Simulation summary

r²SCAN gives NaCu$_{2}$ (space group Fd-3m) a bulk elastic modulus of 70 GPa. r²SCAN predicts that LaNi$_{3}$ZnAl (space group P2/m) has a bulk elastic modulus of 118 GPa. r²SCAN predicts that SrCa$_{2}$MgSi$_{2}$O$_{8}$ (space group P-3) has a bulk elastic modulus of 116 GPa. r²SCAN gives Au$_{5}$In (space group P-62m) a bulk elastic modulus of 137 GPa. GGA-PBEsol predicts that Mn$_{5}$In (space group Cmmm) has a bulk elastic modulus of 187 GPa. r²SCAN predicts that CaNi$_{4}$P$_{2}$ (space group P4$_{2}$/mnm) has a bulk elastic modulus of 163 GPa. r²SCAN predicts that Ca$_{3}$MnNb$_{3}$N$_{8}$ (space group R-3m) has a bulk elastic modulus of 183 GPa. B3LYP gives CdTiTeO$_{6}$ (space group P312) a bulk elastic modulus of 118 GPa. PET-OMat-S (machine-learned potential) predicts that Ca$_{2}$Pt$_{2}$Hg (space group Immm) has a bulk elastic modulus of 75 GPa. r²SCAN gives LaZrIn$_{6}$ (space group P4/mmm) a bulk elastic modulus of 66 GPa. r²SCAN predicts that Rh$_{7}$Al (space group Fm-3m) has a bulk elastic modulus of 265 GPa. r²SCAN+rVV10 predicts that C$_{10}$H$_{7}$Br$_{3}$N$_{2}$O (space group P-1) has a bulk elastic modulus of 13 GPa.